Computed values

We ran r²SCAN + SOC on holes in monoclinic Ca5(BO3)3F in #8 and found that its Seebeck coefficient α for a doping density of 1e+18/cm³ at 300 K is 707 uV/K, its Seebeck coefficient α for a doping density of 1e+19/cm³ at 300 K is 509 uV/K, its Seebeck coefficient α for a doping density of 1e+20/cm³ at 300 K is 313 uV/K and its Seebeck coefficient α for a doping density of 1e+21/cm³ at 300 K is 126 uV/K.

We ran r²SCAN on a neutral vacancy on the Ta sublattice (V_{Ta}) in wolframite-type ScTaO4 in #13 (Ta-rich) and found that its defect formation enthalpy ΔH_f is 15.95 eV.

When orthorhombic Nb4MoRh5 in #47 is calculated with r²SCAN, the Bader partial charge averaged over Nb sites is 1.06 e, the Bader partial charge averaged over Mo sites is 0.58 e and the Bader partial charge averaged over Rh sites is -0.96 e.

When a Mn dopant on a Nd site (Mn_{Nd}) in tetragonal NdBi2O4Br in #123 is calculated with r²SCAN with HSE06 band edges (remark: further charges may be stable), the zero-phonon line (ZPL) for electron capture at q = +3 is 1.47 eV, the E_rel (e⁻ capture at q = +3) is 0.84 eV, the average phonon energy for electron capture in charge state +3 is 58 meV, the lower limit of the Huang-Rhys parameter for electron capture at q = +3 is 14.5, the classical barrier height E_b for radiationless electron capture at defect charge +3 is 0.12 eV and the luminescence peak if a centre of charge +3 captures an electron radiatively is 0.63 eV.

We ran r²SCAN+rVV10 with HSE06 band edges on the trigonal La2O3(0001)/hexagonal Al5C3N(0001) interface and found that its valence band lineup (La2O3 measured from Al5C3N) is -2.14 eV and its conduction band lineup (La2O3 measured from Al5C3N) is 0.838 eV.

When the (10-10) surface of InBi in P63mc (ending in InBi over InBi) is calculated with r²SCAN+rVV10, the specific surface energy is 0.35 J/m².

We ran r²SCAN on breathing pyrochlore LiInCr4S8 and found that its Curie temperature is 82 K, its mean-field estimate of the ordering temperature is 188 K, its Curie-Weiss temperature θ_CW is 188 K, its spin-wave bandwidth is 53 meV, its spin wave stiffness D is 20 meV Å² and its A_exch is 0.36 pJ/m.

When orthorhombic Ca2CuAlO5 in #46 (at 300 K) is calculated with r²SCAN, the κ_L ∥ a (within one 100 nm grain) is 2.6 W/mK, the b-axis κ_ph within one 100 nm crystallite is 3.6 W/mK and the phonon thermal conductivity in the c direction inside one 100 nm grain is 3.9 W/mK.

When monoclinic Bi2NiMn2O8 in #12 is calculated with r²SCAN+U+rVV10, the bulk modulus B is 144 GPa.

When monoclinic Zr2VTe4 in #12 is calculated with r²SCAN+rVV10, the electron occupation of the 4d subshell per zirconium atom is 3.1, the DOS-weighted average of E − E_F over occupied Zr 4d states is -2.69 eV, the electron occupation of the 3d subshell per vanadium atom is 3.9, the DOS-weighted average of E − E_F over occupied V 3d states is -1.82 eV, the electron occupation of the 5s subshell per tellurium atom is 1.7 and the DOS-weighted average of E − E_F over occupied Te 5s states is -11.92 eV.

We ran r²SCAN+U shifted to the HSE06 gap on Li4NiFeO6 in C2 and found that its calculated absorption edge offset above E_g is 0.10 eV, its direct absorption edge (α = 10 μm⁻¹) is 2.89 eV, its 589 nm absorption coefficient due to k-conserving transitions is 0.00 per μm and its ideal PCE at 0.5 μm absorber thickness (direct transitions only) is 7.6 %.

When monoclinic Ba4PtP in #10 is calculated with rSCAN (remark: doubtful: it includes the strain energy of another functional's geometry), the enthalpy of formation is -0.84 eV/atom.

When CsC2N7O6 in P-1 is calculated with r²SCAN, the energy offset between the first and second valence bands is 0.01 eV.

When tetragonal Nb3Pd2 in #139 (+1.5% biaxial strain in the (001) plane) is calculated with GGA-PBEsol, the softest optical mode frequency at q = 0 (negative if unstable) is 77.89 1/cm.

When rhombohedral Li2AgBiI6 in #146 is calculated with r²SCAN+rVV10, the electric field gradient V_zz at Ag is 0.70 ×10²¹ V/m², the electric field gradient asymmetry η at the silver nucleus is 0.00, the electric field gradient V_zz at Bi is 1.55 ×10²¹ V/m², the electric field gradient asymmetry η at the bismuth nucleus is 0.00, the Bi quadrupolar coupling magnitude is 15.9 MHz and the frequency of the uppermost Bi NQR line is 2.64 MHz.

When the (01-11) surface of anti-CdI2-type Ti2O in P-3m1 (ending in Ti over O) is calculated with r²SCAN, the workfunction is 3.50 eV.